Computed values

FeO (C2/c) by HSE06, on the structure from r²SCAN+U, of the electrons alone, at long wavelengths => n_HSE06 2.213, HSE06-calculated refractive-index anisotropy Δn 0.060; vs observed: FeO (Fm-3m): refractive index 2.32 (at 589 nm, approximate value)
CaFe2O4-type Ga2CaO4 by HSE06, on the structure from r²SCAN, of the electrons alone, at long wavelengths => n_HSE06 1.950, HSE06-calculated refractive-index anisotropy Δn 0.037; vs observed: Ga2CaO4 (phase not stated): refractive index 1.778 (at 589 nm, greatest principal value)